Computed values

Zn₆NiIrBa₂ (R3̄m), +2% uniaxial strain along [1-100] / PET-OMat-S (machine-learned potential) / uniaxial tensile stress (negative in compression): 0.736 GPa